Task: estimate the r²SCAN+U result for triclinic CdFeF6 [P-1].
Answer: heat of formation -2.25 eV per atom

Task: estimate the DFT (r2SCAN) result for monoclinic Cd4SbI5 [Cm].
Answer: heat of formation -0.58 eV per atom